First-principles data

Q: What does HSE06 give for Be1 Cd1 Hg1 Se3 in P3m1?
A: The theoretical band gap is 1.2 eV.

Q: What does r2SCAN give for MgCu4Sn-type MgYNi<sub>4</sub> (+1% strain applied along the [110] axis)?
A: The theoretical band gap is 0.0 eV.

Q: What does HSE06 give for NaCl-type DyAs (remark: 4f levels left out)?
A: The theoretical band gap is 0.0 eV.

Task: estimate the HSE06 result for K3 S6 Tm1 Y2 in C2/m (remark: 4f levels left out).
Answer: theoretical band gap 3.3 eV

Task: estimate the PBEsol+DMFT result for Ni1 Sb1 Sn1 in R-3m (-1.5% (0001) biaxial strain).
Answer: theoretical band gap 0.0 eV

Q: What does HSE06 give for Fe3 Hf2 Ru3 Sn3 Ti1 in Imm2 (constrained to the Hf<sub>2</sub>TiRu<sub>3</sub>Fe<sub>3</sub>Ge<sub>3</sub> lattice)?
A: The theoretical band gap is 1.2 eV.

Task: estimate the HSE06 result for Ga1 Sb1 Te2 in Pnma.
Answer: theoretical band gap 0.8 eV

Task: estimate the r2SCAN result for Mn2FeO5 in Cmcm.
Answer: theoretical band gap 0.0 eV

Q: What does HSE06 give for Hf2 Mo1 O5 in P-1?
A: The theoretical band gap is 2.5 eV.

Task: estimate the HSE06 result for Ag3 Ca2 in Immm (constrained to the Ca<sub>2</sub>Pd<sub>3</sub> lattice).
Answer: theoretical band gap 0.0 eV

Task: estimate the HSE06 result for rocksalt LaP in Fm-3m.
Answer: theoretical band gap 0.1 eV

Q: What does HSE06 give for K2 O3 Zr1 in Pnma?
A: The theoretical band gap is 5.3 eV.

Task: estimate the PBEsol+DMFT result for Fe3 Mn1 Ni7 Pt1 in Pmmm.
Answer: theoretical band gap 0.0 eV

Q: What does r²SCAN+D4 give for Cd1 Cs3 H5 in I4/mcm?
A: The theoretical band gap is 3.0 eV.

Q: What does r²SCAN+rVV10 give for Au1 La1 S1 in I4<sub>1</sub>/acd?
A: The theoretical band gap is 0.0 eV.

Q: What does HSE06 give for FeUSe3 in Cmcm?
A: The theoretical band gap is 1.3 eV.

Q: What does r²SCAN+rVV10 give for N2 Nb3 in Immm?
A: The theoretical band gap is 0.0 eV.

Q: What does HSE06 give for Br1 Cl1 H2 Rb4 in P2/m (under 6 GPa)?
A: The theoretical band gap is 4.8 eV.

Task: estimate the PBEsol result for Hg1 Pb3 S5 Sn1 in R3m.
Answer: theoretical band gap 0.2 eV

Task: estimate the HSE06 result for RbAlP in C2/m.
Answer: theoretical band gap 1.2 eV

Task: estimate the r2SCAN result for Cu1 O6 Rh3 in Cmmm.
Answer: theoretical band gap 0.0 eV

Q: What does HSE06 give for Ir1 Mn1 O4 in P2/m ((100)-plane biaxial strain: +2%, cell clamped out of plane) (remark: doubtful)?
A: The theoretical band gap is 0.0 eV.

Q: What does HSE06 give for C<sub>16</sub>H<sub>11</sub>NO<sub>3</sub> in P-1?
A: The theoretical band gap is 1.4 eV.

Q: What does CAM-B3LYP give for C10 Mn2 O10 Zn1 in P-1?
A: The theoretical band gap is 7.1 eV.

Q: What does HSE06 give for Ga2 Te3 in R-3m (constrained to the In<sub>2</sub>Te<sub>3</sub> lattice)?
A: The theoretical band gap is 0.0 eV.
When unstrained Ga2 Te3 (defect zincblende, F-43m) is measured, the band gap is 1.35 eV.

Task: estimate the PBEsol result for C3 N2 Nb1 Si4 in R-3m.
Answer: theoretical band gap 0.0 eV

Q: What does PBEsol give for CrB-type YGe (applied [010]–[100] shear of +2.4%)?
A: The theoretical band gap is 0.0 eV.
In experiments on unstrained YGe (Cmcm), the band gap is 0 eV (metallic, no gap).

Task: estimate the DD-PBE0 result for Ba1 Cd1 O1 Se1 in P6<sub>3</sub>mc (-0.75% (0001) biaxial strain).
Answer: theoretical band gap 3.0 eV

Task: estimate the PBEsol result for Co6 Li1 P4 in P-6m2.
Answer: theoretical band gap 0.0 eV

Q: What does HSE06 give for Cd2 In1 Na1 S3 Se1 in Cm?
A: The theoretical band gap is 2.4 eV.

Task: estimate the GW (G0W0 from r²SCAN) result for CaFe2O4-type SrSc<sub>2</sub>O<sub>4</sub>.
Answer: theoretical band gap 5.9 eV

Task: estimate the HSE06 result for Na2ZrO3 in C2/m.
Answer: theoretical band gap 6.1 eV